At the SevenNet-l3i5 (machine-learned potential) level, HfGe2SiO8 (Pmmm) shows a unit cell volume (12 atoms) of 122.0 Å³.